r2SCAN meta-GGA run on CeHg2 (P6/mmm) finished: net moment per formula unit = 1.4 μB
LDA+U+SOC run on Mg2Cr2O7 (C2/m) finished: net magnetic moment = 2.00 μB/formula unit
r2SCAN meta-GGA run on PtCdGe (F-43m) finished: net magnetic moment = 0.00 μB/formula unit
DFT (PBEsol) run on Ti5TaAlSnO (Pmn21) finished: total magnetic moment = 0.00 μB per formula unit